Calculated properties

crystal & symmetry & method & incompressibility [GPa] \\
\hline
langasite-type Sr₃Fe₃SbSi₂O₁₄ & - & r2SCAN+U & 102 \\
monoclinic SrSc₄Si₅O₁₇ & P2₁/m, #11 & r2SCAN & 136 \\